First-principles data

crystal; symmetry; theory; total magnetic moment per formula unit [μB]
BaAu2Bi2; P21/m; r2SCAN+rVV10; 0.00